{"formula": "Fm-3m Li2O(111)/P63/mmc CuAlO2(10-10) junction", "xc": "r2SCAN+rVV10", "interfacial work of separation [J/m^2]": 0.457, "d_min (film–substrate) [Å]": 2.02, "interface dipole [eV]": -0.301}
{"formula": "Cu(001) bonded to MgSiN2(010)", "xc": "r2SCAN+rVV10", "remark": "this method failed its lab check", "interfacial work of separation [J/m^2]": 1.67, "work of adhesion (capped at twice the metal surface energy) [J/m^2]": 1.67, "Young's contact angle [°]": 100}
{"formula": "Rh(001) on TiN(110) (rock salt structure)", "xc": "r2SCAN+rVV10", "interfacial work of separation [J/m^2]": 4.03, "work of adhesion (capped at twice the metal surface energy) [J/m^2]": 4.03, "Young's contact angle [°]": 71.9, "interfacial distance [Å]": 1.97}
{"formula": "I41md NbAs(103)/R-3c NdAlO3(11-20) junction", "xc": "r2SCAN+rVV10", "remark": "this method failed a lab check: work of separation", "interfacial work of separation [J/m^2]": 0.874}
{"formula": "Fm-3m TiN(100)/P-4m2 AlInAs2(001) [zincblende (100)] junction", "xc": "r2SCAN+rVV10", "remark": "this method failed a lab check: work of separation", "interfacial work of separation [J/m^2]": 1.04}
{"formula": "P21/c MoO2(10-1) on Pm-3m NiAl(110)", "xc": "r2SCAN+rVV10", "interfacial work of separation [J/m^2]": 1.80, "d_min (film–substrate) [Å]": 1.79, "contact potential difference Φ(MoO2) − Φ(NiAl) [eV]": -0.06}
{"formula": "Mo(110) bonded to HfN(001)", "xc": "r2SCAN+rVV10", "interfacial work of separation [J/m^2]": 3.69, "work of adhesion (capped at twice the metal surface energy) [J/m^2]": 3.69, "Young's contact angle [°]": 84.6, "interfacial distance [Å]": 2.32}
{"formula": "P63/mmc C(0001) on R-3 ZnPdF6(0001)", "xc": "r2SCAN+rVV10", "remark": "this method failed a lab check: work of separation", "interfacial work of separation [J/m^2]": 0.632}